AlB₂ in P6/mmm; HSE06; unit-cell volume 25.36 Å³; number of atoms in the cell 3